[r2SCAN+rVV10] monoclinic ordered Ba₃Sb₁.₅As₀.₅ [P2₁/c]: per-atom electron population of the occupied As(4s) states = 1.8, occupied As 4s band centre relative to the VBM = -8.67 eV, per-atom electron population of the occupied As(4p) states = 5.0, occupied As 4p band centre relative to the VBM = -0.76 eV